Calculated properties

Crystal  Space group  Method  Cell volume V (Z = 1) [Å³]
SrZr7Ta8C16  P-1, no. 2  r2SCAN  392.0